Simulation summary

When tetragonal Ca2Pd3AgGa4 [P-4m2] is calculated with TM (remark: doubtful: it includes the strain energy of another functional's geometry), the E_form is -0.56 eV atom⁻¹.
We ran r²SCAN+rVV10 on monoclinic C9H6BrClS [P2_1/c] and found that its E_form is -0.02 eV atom⁻¹.
We ran MACE-MPA-0 (machine-learned potential) on monoclinic La3Cu2Zn7 [C2/m] and found that its E_form is -0.30 eV atom⁻¹.
We ran r2SCAN on Ru3Rh2Ag [P3m1] and found that its E_form is 0.16 eV atom⁻¹.
When TiRu3B [Pm-3m] is calculated with MS1, the E_form is -0.34 eV atom⁻¹.
When HgPbS2 [P-4m2] is calculated with PET-OMAD-S (machine-learned potential), the E_form is -0.23 eV atom⁻¹.
When rhombohedral ordered Ga0.75Al0.25P0.75Sb0.25 [R3m] is calculated with PBEsol, the E_form is -0.31 eV atom⁻¹.
When tetragonal Ag2InAs [P4/nmm] is calculated with r²SCAN+rVV10, the E_form is 0.08 eV atom⁻¹.
When RbNaSe [P4/nmm] is calculated with r²SCAN+rVV10, the E_form is -1.31 eV atom⁻¹.
We ran r²SCAN+rVV10 on GeSe [Pmma] and found that its E_form is -0.18 eV atom⁻¹. In the lab, GeSe (Pnma) shows a formation enthalpy of -50.3 kJ/mol (298.15 K, fluorine combustion calorimetry).
When tetragonal K2NaTaO8 [I-42m] is calculated with r2SCAN, the E_form is -1.52 eV atom⁻¹.
We ran r²SCAN+D4 on cubic Rb3SeO4H [P-43m] and found that its E_form is -1.26 eV atom⁻¹.
When Np4Zr5C5N4 [I4/mmm] is calculated with r2SCAN, the E_form is -1.21 eV atom⁻¹.
We ran r2SCAN on orthorhombic BaCo4N2 [Immm] and found that its E_form is -0.01 eV atom⁻¹.
We ran rVV10 on monoclinic InSiS3 [C2/m] and found that its E_form is -0.65 eV atom⁻¹.
When monoclinic CrRuFe2P4 [Pm] is calculated with MACE-MPA-0 (machine-learned potential), the E_form is -0.54 eV atom⁻¹.
When calcite-type manganese carbonate is calculated with PBEsol, the E_form is -1.43 eV atom⁻¹. Experimentally, MnCO3 (R-3c) has a formation enthalpy of -212 kcal/mol (298 K, precipitated).
When La2TeH4 [R-3m] is calculated with HSE06, the E_form is -1.02 eV atom⁻¹.
We ran r²SCAN+rVV10 on tetragonal Pb2CuO2Cl2 [I4/mmm] and found that its E_form is -1.22 eV atom⁻¹.
We ran r2SCAN on tetragonal CaSc3Se4 [P4/mmm] and found that its E_form is -1.89 eV atom⁻¹.
We ran optPBE-vdW on monoclinic Al2O3 (alumina) [C2/c] (remark: doubtful: it includes the strain energy of another functional's geometry) and found that its E_form is -3.15 eV atom⁻¹. Experiment gives Al2O3 (corundum, R-3c) a formation enthalpy of -1670 kJ/mol, or -3.462 eV/atom (293 K).
When tetragonal V5Rh4Ir [P4/mmm] is calculated with r2SCAN, the E_form is -0.43 eV atom⁻¹.
When monoclinic Al2MoTe4 [C2/m] is calculated with r²SCAN+rVV10, the E_form is -0.39 eV atom⁻¹.
When orthorhombic LaZn3As3 [Pnma] is calculated with r2SCAN, the E_form is -0.72 eV atom⁻¹.
We ran HSE06, corrected for spin-orbit coupling on ZnTe (zinc telluride) and found that its E_form is -0.61 eV atom⁻¹. In the lab, it shows a formation enthalpy of -28.1 kcal/mol (298 K).
When rhombohedral BiSb3Te6 [R-3m] is calculated with optB86b-vdW, the E_form is -0.14 eV atom⁻¹.
When ScAlB3 [Cmcm] is calculated with r2SCAN, the E_form is -0.59 eV atom⁻¹.
We ran r²SCAN+rVV10 on trigonal ZnGeSe2 [P3m1] and found that its E_form is -0.45 eV atom⁻¹.
When orthorhombic Ca4BiTe2Br [Cmme] is calculated with HSE06, the E_form is -1.63 eV atom⁻¹.
When orthorhombic Tm3GaO6 [Cmc2_1] is calculated with r2SCAN, the E_form is -3.54 eV atom⁻¹.
We ran optB88-vdW on monoclinic CuHg(SeO3)2 [P2_1/c] and found that its E_form is -0.76 eV atom⁻¹.
We ran r2SCAN on cubic RbRu2O6 [Fd-3m] and found that its E_form is -1.20 eV atom⁻¹.